Compound & Theory & Terrace barrier [eV] & Descent barrier [eV] & Log10 of the islands per cm² & Seed left bare at 1 ML [%] & Atoms swapped into the seed [%] \\
\hline
Au/Pd(100) system at a growth temperature of 580 K and a deposition flux of 100 monolayers/s & VASP (PBE) & 0.601 & 0.497 & 12.50 & 2.01 & 22.0 \\